Compound; Symmetry; Case; Theory; Cutoff frequency for 50% of the phonon heat transport [cm⁻¹]; Cutoff frequency for 90% of the phonon heat transport [cm⁻¹]
Sm₃AgSiS₇; P6₃; at 300 K; r²SCAN; 45; 94